MgZn₂P₂ in P3̄m1 by r2SCAN+SOC (remark: The undoped crystal's own electrons and holes change the coefficient by 10 μV/K or more up to 10¹⁸ per cm³ at 900 K, and the second set's often at heavier doping and lower temperature too. Those values hang on the gap, and on giving electrons and holes the same relaxation time. r2SCAN usually makes a gap too narrow. HSE06 gives these bands a gap of 1.22 eV) => intrinsic electron or hole concentration at 600 K 1.2e+16 cm⁻³, intrinsic electron or hole concentration at 900 K 4.6e+17 cm⁻³
CoCuMnSn in Fm-3m, random alloy by r2SCAN meta-GGA => E_f -0.06 eV atom⁻¹
CsKPuF₆ in P3̄1c by r2SCAN meta-GGA => E_above_hull 66 meV/atom, E_coh per atom 4.63 eV atom⁻¹, crystallographic density Dx 4.00 g/cc, formation energy per atom including spin-orbit coupling -3.526 eV atom⁻¹
ScGaN₂ in R3̄m, +2.4% uniaxial strain along [11-20], other dimensions held by DFT (PBEsol) => strain energy 7.069 meV/atom, applied uniaxial stress (σ > 0 for tension) 9.493 GPa
MnV₃S₈ in P6₃mc by r2SCAN meta-GGA => B/G 1.57, longitudinal speed of sound 5.54 km s⁻¹, transverse speed of sound 3.25 km s⁻¹, Debye velocity 3.61 km s⁻¹, characteristic Debye temperature Θ 408 K, minimum lattice thermal conductivity 0.97 W/(m·K)
TlInF₄ in C2/c by r2SCAN meta-GGA => thallium 6s occupation number per atom 1.8, VBM-referenced center of mass of the occupied Tl 6s partial DOS -1.93 eV, thallium 6p occupation number per atom 0.4, VBM-referenced center of mass of the occupied Tl 6p partial DOS -2.92 eV, indium 5s occupation number per atom 0.4, VBM-referenced center of mass of the occupied In 5s partial DOS -5.94 eV
Sc₅Ge₂Sb₂ in Cmce by r2SCAN meta-GGA => slope of ln(magnetic moment) vs. ln(volume) 7.77, bulk modulus −V(∂P/∂V) 76.9 GPa
Mg3HgTe4 in P-43m by r2SCAN meta-GGA => bulk modulus B0 38 GPa
Y₂Fe₃CoSi₄ in P4̄m2 by r2SCAN meta-GGA => magnetic moment per atom 0.46 μB per atom
La₃NiPt₂In₃ in P6̄2m by r2SCAN meta-GGA => DOS(EF) (with SOC) 0.85 per eV per atom
bismuth zinc oxyborate in Pba2 by r2SCAN meta-GGA => largest squared electromechanical coupling factor for thickness-shear vibration 1.6 %, largest effective e31 of a substrate-clamped film 0.43 C/m2, energy harvesting figure of merit in the optimum orientation 1.5 GPa
hexagonal FeInO3 in P63/mmc by HSE06 hybrid DFT => magnetic moment per atom 0.00 μB per atom
Hf₂Ga₂N in P1 by r2SCAN meta-GGA => E_f -1.00 eV atom⁻¹
CaCu₃Ga₅ in Cmcm by r2SCAN meta-GGA => copper 3d occupation number per atom 9.7, EF-referenced center of mass of the occupied Cu 3d partial DOS -3.72 eV, gallium 4s occupation number per atom 1.2, EF-referenced center of mass of the occupied Ga 4s partial DOS -6.61 eV, gallium 4p occupation number per atom 2.4, EF-referenced center of mass of the occupied Ga 4p partial DOS -3.76 eV
RhGaSn in F4̄3m by r2SCAN meta-GGA => ε1 at 633 nm -2.5, imaginary part of the dielectric function at 633 nm 6.9
NiAs-type IrSn in P63/mmc by DFT (PBEsol) => E_f -0.23 eV atom⁻¹